Computed values

At the r2SCAN+D3(BJ) level, MoSSe5Te2W3 (space group Pm) shows a volume of the unit cell of 258.3 Å³, a number of formula units Z of 1 and a volume per atom of 21.53 Å³. At the DFT (PBEsol) level, WPd4 (space group I4/m) shows a volume of the unit cell of 145.3 Å³ and a number of formula units Z of 2. According to PET-OMAD-S (machine-learned potential), MgCu4In (space group F-43m) has a volume of the unit cell of 337.2 Å³ and a number of atoms in the cell of 24. According to DFT (PBE), AsBiGeHg (space group R3m) has a volume of the unit cell (hexagonal axes) of 380.6 Å³, a number of atoms in the cell of 12 and a volume per atom of 31.71 Å³. At the r2SCAN meta-GGA level, MoMn2Co3As3 (space group Imm2) shows a volume of the unit cell (18 atoms) of 260.1 Å³. According to DFT (PBEsol), Au4FN (space group P-43m) (remark: doubtful) has a volume of the unit cell of 108.9 Å³, a number of atoms in the cell of 6 and a volume per atom of 18.15 Å³. According to MACE-MPA-0+D3(BJ) (machine-learned potential), O6PbSr2Ti (space group I4/m) has a volume of the unit cell (20 atoms) of 268.5 Å³ and a volume per atom of 13.42 Å³. At the r2SCAN meta-GGA level, BaCuScSe3 (space group Cmcm) shows a volume of the unit cell (24 atoms) of 580.5 Å³. At the r2SCAN meta-GGA level, S10Sc7U2 (space group Pm) shows a volume of the unit cell (19 atoms) of 368.0 Å³. At the DFT (PBEsol) level, Be2N3Sb (space group Cmc21) shows a volume of the unit cell (24 atoms) of 231.6 Å³. At the r2SCAN+rVV10 level, orthorhombic copper zinc silicon sulfide shows a volume of the unit cell (16 atoms) of 283.4 Å³. According to DFT-LDA, SiHBr3 (space group P63) has a volume of the unit cell of 260.8 Å³ and a number of atoms in the cell of 10. At the DFT (PBE) level, AgCuF8 (space group C2/m) shows a volume of the unit cell (Z = 4) of 603.6 Å³. According to DFT (PBEsol), tantalum monoxide (space group Pm-3m) has a volume of the unit cell of 73.76 Å³, a number of atoms in the cell of 6 and a volume per atom of 12.29 Å³. At the r2SCAN+U level, Ni3O6Sr (space group R-3c) shows a volume of the unit cell (hexagonal axes) of 748.8 Å³ and a number of atoms in the cell of 60. According to DFT (PBEsol), Cu2La3Zn (space group P4/mmm) has a volume of the unit cell of 142.7 Å³ and a number of formula units Z of 1. At the r2SCAN+D3(BJ) level, At4La4Se3Te (space group Cm) shows a volume of the unit cell (24 atoms) of 962.7 Å³ and a volume per atom of 40.11 Å³. At the SevenNet-0 (machine-learned potential) level, Ni2O3Pb (space group Cmmm) (remark: doubtful: it relaxed to a cell whose proportions differ from the given one's by over 8%) shows a volume of the unit cell (Z = 2) of 171.9 Å³ and a volume per atom of 14.33 Å³. At the HSE06 hybrid DFT level, AuNi7 (space group Fm-3m) (remark: doubtful: the cells may be in different spin or electronic states, so their differences needn't come from the stated change) shows a volume of the unit cell (Z = 4) of 393.2 Å³. According to r2SCAN meta-GGA, Co2NiYZn2 (space group Cmmm) has a volume of the unit cell of 178.0 Å³ and a number of formula units Z of 2. According to DFT (PBEsol), PtSe (space group P42/mmc) has a volume of the unit cell of 85.19 Å³, a number of atoms in the cell of 4 and a volume per atom of 21.30 Å³. At the rVV10 level, Ni2PtSi6 (space group P-3m1) shows a volume of the unit cell (9 atoms) of 133.6 Å³ and a volume per atom of 14.84 Å³. According to optPBE-vdW, Ba2MoSe6W5 (space group Pm) has a volume of the unit cell of 324.5 Å³ and a number of formula units Z of 1. At the r2SCAN+rVV10 level, (H3O)4PtHfF12 (space group P-1) shows a volume of the unit cell of 291.6 Å³, a number of atoms in the cell of 30 and a volume per atom of 9.720 Å³.